Calculated properties

Q: What does r2SCAN+rVV10 give for Nd2Sb in I4/mmm?
A: The cell volume (Z = 4) is 365.5 Å³ and the volume per atom is 30.46 Å³.

Task: estimate the PBEsol result for TiNi2Si6 in P-3m1.
Answer: cell volume 126.3 Å³, number of formula units Z 1 and volume per atom 14.04 Å³

Task: estimate the HSE06 result for Ti4Mo3 in Cm.
Answer: cell volume 224.6 Å³ and number of atoms in the cell 14

Q: What does PBEsol give for GaAl2B2N5 in R3m?
A: The cell volume (hexagonal axes) is 264.5 Å³ and the number of atoms in the cell is 30.

Q: What does PET-OMAD-S (machine-learned potential) give for Al2InGa2As5 in Cm?
A: The cell volume is 476.3 Å³ and the number of atoms in the cell is 20.

Q: What does LDA give for FeOCl in Pmmn?
A: The cell volume is 79.38 Å³, the number of formula units Z is 2 and the volume per atom is 13.23 Å³.

Q: What does r2SCAN give for LaRh3Si2 in P6/mmm?
A: The cell volume (6 atoms) is 99.66 Å³.

Q: What does HSE06 give for Mo2Zn in P-3m1?
A: The cell volume is 45.10 Å³, the number of formula units Z is 1 and the volume per atom is 15.03 Å³.